formula	symmetry	case	method	wavenumber of the lowest-lying optical phonon at the Brillouin zone centre (negative if imaginary) [cm-1]
cubic LiMgAs	F-43m	under 5 GPa	GGA-PBEsol	283.2
trigonal AgCuAl	P3m1	-	r²SCAN	79.20
Rb2SiF6	Fm-3m	-	GGA-PBEsol	65.62
PtO2	-	2D form, -1.6% in-plane biaxial strain	MACE-MPA-0+D3(BJ) (machine-learned potential)	497.3